Computed values

Formula, Space group, Functional, Remark, Result
Mn3NiP, P4/mmm, PBEsol, not the ground state, cell volume V 71.59 Å³; number of atoms in the cell 5
LaYLu2O6, P4/mmm, RPBE, -, cell volume V 152.0 Å³; number of atoms in the cell 10; volume per atom 15.20 Å³
Si4GeC3, P-43m, PBE, -, cell volume V 103.6 Å³; number of formula units Z 1
FeGa, Pm-3m, r2SCAN, -, cell volume V 25.40 Å³; number of formula units Z 1